Compound	Space group	Method	Result
gold (Au)	Im-3m	AM05	unit cell volume 34.33 Å³; number of atoms in the cell 2
Cu$_2$HgIn$_2$Se$_5$	Cm	HSE06 hybrid DFT	unit cell volume (Z = 2) 514.7 Å³
Cs2PtI3F3	Fmm2	DFT (PBEsol)	unit cell volume 1171 Å³; number of formula units Z 4; volume per atom 32.52 Å³
W$_5$GeSi$_2$	Ima2	PET-MAD-S 1.6 (machine-learned potential)	unit cell volume 463.2 Å³; number of atoms in the cell 32
Ba$_2$In$_2$Se$_5$	Pbca	MS2	unit cell volume 2246 Å³; number of atoms in the cell 72
Ta$_{11}$Mo	Cmmm	r2SCAN meta-GGA	unit cell volume (24 atoms) 429.0 Å³; volume per atom 17.87 Å³
La$_5$Sn$_3$	P6$_3$/mcm	SevenNet-l3i5 (machine-learned potential)	unit cell volume 555.0 Å³; number of atoms in the cell 16; volume per atom 34.69 Å³
CaCl$_4$	P-1	r2SCAN meta-GGA	unit cell volume 265.7 Å³; number of formula units Z 2; volume per atom 26.57 Å³
Ti$_4$TaWAl$_6$	C2/m	r2SCAN meta-GGA	unit cell volume 381.2 Å³; number of formula units Z 2
C54-titanium disilicide	-	revPBE	unit cell volume (24 atoms) 344.9 Å³
Zn$_2$AlPN$_4$	I-4	AM05	unit cell volume (Z = 2) 166.4 Å³
Zn$_5$HfV$_5$BO$_{21}$	P1	r2SCANh	unit cell volume 389.1 Å³; number of atoms in the cell 33